DFT results

[r²SCAN+rVV10] SiAs (silicon arsenide) (space group Cmc21, No. 36): elastic shear modulus = 22.5 GPa, elastic modulus (E) = 55.2 GPa, Poisson's coefficient ν = 0.22, ρ = 3.72 g/cc, K = 24.1 GPa, universal elastic anisotropy (AU) = 4.1 [expt.: SiAs (C2/m): density = 3.76 g/cm³]
[r2SCAN] YCo3 (space group Cmcm): computed electronic band gap = 0.0 eV
[GW (G₀W₀@r²SCAN)] Cu2HgSiSe4 (space group I-42m, No. 121): computed electronic band gap = 0.4 eV
[r2SCAN] NbW2 (space group Fmmm, No. 69): DOS at EF = 0.43 per eV per atom
[r2SCAN] Mn3Sn (space group Pm-3n, No. 223): main component Vzz of the EFG tensor at Mn = -5.72 ×10²¹ V/m², manganese electric field gradient (EFG) asymmetry parameter = 0.00, abs(CQ) for Mn = 45.6 MHz, highest Mn NQR frequency = 13.7 MHz, main component Vzz of the EFG tensor at Sn = 2.89 ×10²¹ V/m², tin electric field gradient (EFG) asymmetry parameter = 0.25
[r²SCAN+rVV10] YAlO3 (001) (Pnma)/RbSmO2 (10-14) (R-3m) stack: ideal work of separation = 1.02 J/m2, shortest interfacial contact distance = 2.18 angstrom, interface dipole = 2.24 eV
[PBEsol] Y3Au2Zn3 (space group Cmcm, No. 63), (110) surface plane, 8.1 Å thick film: mean density of states in a window of roughly ±0.2 eV centred on EF = 0.798 states/eV per atom
[Boltzmann equation in r²SCAN] ordered Mg0.5Zn0.5O (space group R-3m, No. 166): relative coherence contribution to the lattice thermal conductivity at room temperature (BTE, r2SCAN) = 4.00 %, r2SCAN Boltzmann-transport lattice thermal conductivity anisotropy (highest/lowest direction) at room temperature = 1.24, lattice thermal conductivity along the least conductive direction at room temperature (BTE, r2SCAN) = 9.80 W m-1 K-1, mean phonon Γ/ω at room temperature (r2SCAN BTE) = 2.80 %, average lattice thermal conductivity at room temperature (r2SCAN) = 11.4 W m-1 K-1